Calculated properties

Compound & Space group & Functional & Result \\
\hline
ThTcGaH2 & Cmcm & r²SCAN & volume of the unit cell 280.2 Å³; number of formula units Z 4 \\
As$_{2}$Ni$_{2}$Sr & P$\bar{3}$m1 & r2SCAN+SOC & volume of the unit cell 96.12 Å³; number of formula units Z 1 \\
FeNi$_{3}$ & Fmmm & r²SCAN & volume of the unit cell (Z = 8) 346.8 Å³ \\
IrTiZr & P4/nmm & r²SCAN & volume of the unit cell (Z = 2) 103.9 Å³ \\
TaNb3CB3 & R3m & MACE-MPA-0 (machine-learned potential) & volume of the unit cell (hexagonal axes, 24 atoms) 288.5 Å³ \\
Mg$_{2}$SrY & Fm$\bar{3}$m & rMS-RPBEl & volume of the unit cell (Z = 4) 522.8 Å³; volume per atom 32.68 Å³ \\
Ni$_{2}$Pt$_{3}$Ru$_{5}$ & P2/m & MACE-MPA-0 (machine-learned potential) & volume of the unit cell 139.1 Å³; number of atoms in the cell 10; volume per atom 13.91 Å³ \\
skutterudite CeFe4P12 & - & vdW-DF2 & volume of the unit cell 522.9 Å³; number of formula units Z 2; volume per atom 15.38 Å³ \\
Cr$_{2}$MnTe$_{6}$ & C2/m & r2SCAN+rVV10 & volume of the unit cell (18 atoms) 471.8 Å³; volume per atom 26.21 Å³ \\
Ca$_{4}$Se$_{5}$Sr$_{2}$Te & C2 & r²SCAN & volume of the unit cell 690.5 Å³; number of atoms in the cell 24 \\
beta-white elemental phosphorus & - & r2SCAN+rVV10 & volume of the unit cell 625.4 Å³; number of atoms in the cell 24; volume per atom 26.06 Å³ \\
Hf$_{2}$Mo & P4/mmm & MACE-MPA-0 (machine-learned potential) & volume of the unit cell (Z = 2) 119.2 Å³; volume per atom 19.87 Å³ \\